Computed values

Q: What does DFT-r2SCAN give for rhombohedral GaGe2Si4As (R3m)?
A: The unit-cell volume (hexagonal axes) is 513.6 Å³ and the number of atoms in the cell is 24.

Q: What does DFT (LDA) give for monoclinic HgCdCl4 (C2/m)?
A: The unit-cell volume is 278.0 Å³ and the number of atoms in the cell is 12.